Formula; Symmetry; System; Method; Zero-phonon line (ZPL) for electron capture at q = +1 [eV]; Relaxation energy E_rel (electron capture, initial charge +1) [eV]; Mean phonon energy of the q → q − 1 electron-capture transition with q = +1 [meV]; Luminescence peak if a centre of charge +1 captures an electron radiatively [eV]; PL band width W(300 K) for electron capture by the +1 state [eV]
C9H5N3; P21/c; S on N's site, site 4e at 0.38 0.67 0.72; r2SCAN+rVV10 with HSE06 band edges; 1.99; 0.25; 119; 1.74; 0.41